{"compound": "OS2SiSr", "space_group": "P212121", "method": "r²SCAN", "cell volume [Å³]": 419.6, "number of atoms in the cell": 20, "volume per atom [Å³]": 20.98}
{"compound": "In3Al2As4Sb", "space_group": "R3m", "method": "PBE+D3", "cell volume (hexagonal axes, 30 atoms) [Å³]": 838.0, "volume per atom [Å³]": 27.93}
{"compound": "Ba2N3Ta", "space_group": "C2/c", "method": "MACE-MPA-0 (machine-learned potential)", "cell volume [Å³]": 991.2, "number of formula units Z": 8}
{"compound": "BaGaZn", "space_group": "Imm2", "method": "r²SCAN", "cell volume [Å³]": 315.6, "number of formula units Z": 4}
{"compound": "CoCuTi2", "space_group": "P4/mmm", "method": "SevenNet-0 (machine-learned potential)", "cell volume (Z = 1) [Å³]": 54.69, "volume per atom [Å³]": 13.67}
{"compound": "Sn2Ge7Si3", "space_group": "P3m1", "method": "MACE-MPA-0 (machine-learned potential)", "cell volume [Å³]": 293.9, "number of atoms in the cell": 12}
{"compound": "AlInS3", "space_group": "P63/mmc", "method": "SevenNet-0 (machine-learned potential)", "cell volume [Å³]": 212.4, "number of formula units Z": 2}
{"compound": "CuTa3", "space_group": "P4/mmm", "method": "GGA-PBEsol", "cell volume (4 atoms) [Å³]": 64.70, "volume per atom [Å³]": 16.18}
{"compound": "Au7Li", "space_group": "I4/mmm", "method": "HISS", "cell volume (16 atoms) [Å³]": 271.7}
{"compound": "Mo2O8PbTl2", "space_group": "R-3m", "method": "GGA-PBEsol", "cell volume (hexagonal axes, Z = 3) [Å³]": 669.1, "volume per atom [Å³]": 17.16}
{"compound": "HgO9Ra3Ta2", "space_group": "P-3m1", "method": "r²SCAN", "cell volume [Å³]": 229.9, "number of atoms in the cell": 15}
{"compound": "Al2CaPd4Y", "space_group": "P-6m2", "method": "GGA-PBEsol", "cell volume (8 atoms) [Å³]": 148.7}
{"compound": "CsN36Nb5Si18W4", "space_group": "P-6", "method": "GGA-PBEsol", "cell volume (64 atoms) [Å³]": 861.4}
{"compound": "Ga2Ni3W", "space_group": "P4/mmm", "method": "GGA-PBEsol", "cell volume [Å³]": 73.08, "number of formula units Z": 1}
{"compound": "LaLiS2", "space_group": "P21/c", "method": "r²SCAN", "cell volume [Å³]": 351.5, "number of atoms in the cell": 16, "volume per atom [Å³]": 21.97}
{"compound": "Ca2HgO6W", "space_group": "P21/c", "method": "r2SCAN+rVV10", "cell volume [Å³]": 257.2, "number of atoms in the cell": 20}
{"compound": "Ag2MgSn", "space_group": "Pmma", "method": "GGA-PBE", "cell volume [Å³]": 321.0, "number of formula units Z": 4}
{"compound": "Al2CoRu", "space_group": "Cmmm", "method": "PET-OMat-S (machine-learned potential)", "cell volume [Å³]": 101.2, "number of formula units Z": 2}
{"compound": "rutile MoO2", "space_group": "P42/mnm", "method": "HSE06", "cell volume (Z = 2) [Å³]": 67.67}
{"compound": "Al2LuO6Sc", "space_group": "Pmma", "method": "GGA-PBE", "cell volume [Å³]": 198.9, "number of atoms in the cell": 20}
{"compound": "CoCu2In2", "space_group": "P3m1", "method": "PET-OMat-S (machine-learned potential)", "cell volume (5 atoms) [Å³]": 83.09, "volume per atom [Å³]": 16.62}
{"compound": "AlCrGa2O6", "space_group": "R3", "method": "GGA-PBEsol", "cell volume (hexagonal axes, Z = 3) [Å³]": 281.9}
{"compound": "BTe", "space_group": "P-3m1", "method": "r2SCAN+D3(BJ)", "cell volume (4 atoms) [Å³]": 84.25}
{"compound": "bcc Ti", "method": "MACE-MPA-0 (machine-learned potential)", "cell volume (2 atoms) [Å³]": 33.98}